When BaAl₂H₂ (barium aluminum hydride) (P3̄m1) is calculated with PET-OMAD-S (machine-learned potential), the unit cell volume (5 atoms) is 88.39 Å³. When YZnAl₄ intermetallic (F4̄3m) is calculated with AM05, the unit cell volume (Z = 4) is 447.2 Å³. When HfRh (P4/mmm) is calculated with optB88-vdW, the unit cell volume (Z = 1) is 34.94 Å³. We ran MS-B86bl on Na2ScSbTe4 (P2/m) and found that its unit cell volume (Z = 1) is 248.6 Å³. We ran DFT (r2SCAN) on ReCuAl₂ intermetallic (Fm3̄m) and found that its unit cell volume is 216.0 Å³ and its number of atoms in the cell is 16. When Hf₆Ni₈Be₁₅ intermetallic (Fm3̄m) is calculated with DFT (PBEsol), the unit cell volume (Z = 4) is 1283 Å³ and the volume per atom is 11.06 Å³. We ran DFT (PBE) on CdPtCl₆ (cadmium platinum chloride) (R3̄) and found that its unit cell volume (hexagonal axes) is 553.4 Å³ and its number of atoms in the cell is 24. We ran PET-OMAD-S+D3(BJ) (machine-learned potential) on InSiTe₃ (R3̄) and found that its unit cell volume (hexagonal axes, 30 atoms) is 836.9 Å³ and its volume per atom is 27.90 Å³. When Ca4GaSi3 (Pmm2) is calculated with r2SCAN+rVV10, the unit cell volume is 193.1 Å³ and the number of formula units Z is 1. When Y₃Hg₄Al₂ intermetallic (C2/m) is calculated with DFT (PBEsol), the unit cell volume (18 atoms) is 401.0 Å³ and the volume per atom is 22.28 Å³. When Ba₄Fe₄O₁₁ (barium iron oxide) (P1) is calculated with r2SCAN+U, the unit cell volume (57 atoms) is 795.1 Å³. We ran DFT (PBE) on Ni4AuCuSn2 (R-3m) and found that its unit cell volume (hexagonal axes) is 341.0 Å³ and its number of formula units Z is 3. When GaAlIn₂PAs₃ (Cm) is calculated with DFT (r2SCAN), the unit cell volume (16 atoms) is 397.3 Å³. We ran DFT (PBEsol) on Hf₂TaC₃ (hafnium tantalum carbide) (I4/mmm) and found that its unit cell volume (Z = 2) is 141.1 Å³. When Ga₄P₂AsSb (P4̄2m) is calculated with GFN1-xTB (tight binding), the unit cell volume (8 atoms) is 194.8 Å³. When half-Heusler SnPdHf is calculated with DFT (LDA), the unit cell volume is 241.0 Å³, the number of formula units Z is 4 and the volume per atom is 20.08 Å³. We ran DFT (PBEsol) on ZrSi₄C₅ (I4̄) and found that its unit cell volume (Z = 2) is 227.1 Å³. We ran DFT (r2SCAN) on PbMg₂Cl₆ (lead magnesium chloride) (P3̄1m) and found that its unit cell volume (9 atoms) is 225.6 Å³. When MgGeCS (Pmm2) is calculated with PBE+D3, the unit cell volume (Z = 1) is 67.76 Å³. We ran PBE+D3(BJ) on In₂SeS (Pm) and found that its unit cell volume is 222.2 Å³ and its number of atoms in the cell is 8. We ran DFT (r2SCAN) on YN₆ (yttrium nitride) (P6₃/m) and found that its unit cell volume is 231.3 Å³, its number of atoms in the cell is 14 and its volume per atom is 16.52 Å³. We ran DFT (LDA) on Nb₂Te (niobium telluride) (P3̄m1) and found that its unit cell volume is 173.8 Å³ and its number of atoms in the cell is 9. We ran MACE-MPA-0 (machine-learned potential) on PbAg2SiSTe3 (Cm) and found that its unit cell volume is 476.3 Å³ and its number of formula units Z is 2. We ran DFT (LDA) on Hf₃AlC (hafnium aluminum carbide) (Pm3̄m) and found that its unit cell volume (Z = 1) is 84.24 Å³ and its volume per atom is 16.85 Å³.